DFT results

r2SCAN predicts that Zr3Os5Be (P-62m) has a total spin moment per formula unit of 0.00 μB.

r2SCAN gives AgO3Pd (Im-3) a magnetic moment of 0.00 μB per formula unit.

HSE06 gives cubic HfO2 (Fm-3m) a net moment of 0.00 μB/formula unit.

r2SCAN predicts that NaNb8C6As4 (P2/m) has a net moment of 0.00 μB/formula unit.

PBEsol+U gives MnTiO3 (R3c) a total magnetic moment per formula unit of 0.00 μB.

rVV10 gives Pb2Te5V2 (P-3m1) (remark: another spin order may be lower) a magnetic moment of 4.17 μB/formula unit.

B3LYP gives As2CuHg2O8 (P-1) (remark: another spin order may be lower) a magnetic moment of 1.00 μB per formula unit.

r2SCAN gives Cu2O6RuW (R-3) a magnetic moment of 2.0 μB per formula unit.